Simulation summary

formula, symmetry, case, method, result
orthorhombic Ba-Ir-Cu-Al compound Ba2IrCuAl4(100) slab, #38, "top layer half a layer of BaCu, then Al", r2SCAN meta-GGA, perpendicular relaxation of the outermost barium atoms away from the slab's central plane 0.02 Å; perpendicular relaxation of the outermost copper atoms away from the slab's central plane -0.15 Å
tetragonal rubidium neodymium tantalum oxide RbNdTa2O7(102) slab, #123, "top layer half a layer of O, then O and O", r2SCAN meta-GGA, perpendicular relaxation of the outermost oxygen atoms away from the slab's central plane -0.45 Å